First-principles data

Q: What does r2SCAN meta-GGA give for Sr4SiGeO8 (Cmmm, No. 65)?
A: The conventional cell volume is 350.7 Å³, the number of formula units Z is 2 and the volume per atom is 12.52 Å³.

Task: estimate the MS-PBEl result for CoPtNi3Al3 (P4mm).
Answer: unit cell volume (8 atoms) 95.17 Å³

Task: estimate the BEEF-vdW result for TaHfSi (P4/mbm, No. 127).
Answer: unit-cell volume 207.7 Å³, number of formula units Z 4 and volume per atom 17.31 Å³

Task: estimate the PET-MAD-S 1.6 (machine-learned potential) result for PtBaSi (P213, No. 198).
Answer: unit cell volume 298.9 Å³ and number of atoms in the cell 12

Task: estimate the DFT (PBE) result for Cr22MoC6 (Fm-3m, No. 225).
Answer: conventional cell volume 1187 Å³ and number of atoms in the cell 116

Task: estimate the r2SCAN meta-GGA result for TiBi2PbO6 (P21, No. 4).
Answer: volume of the unit cell 325.8 Å³ and number of formula units Z 2

Q: What does r2SCAN meta-GGA give for Cs2AgBr (P4/mmm)?
A: The unit cell volume (Z = 1) is 169.1 Å³.

Q: What does DFT (PBEsol) give for SiNbC2 (I41/amd)?
A: The volume of the unit cell (16 atoms) is 158.3 Å³.